DFT results

Sn$_{2}$HfSiS$_{2}$Se$_{6}$ (Cm) / rVV10 / energy relative to the composition-weighted average of SnHfSSe$_{3}$ and SnSiSSe$_{3}$ in their P3m1 forms 25.52 meV per atom